HSE run on BaBi in C2/m finished: calculated bandgap = 0.00 eV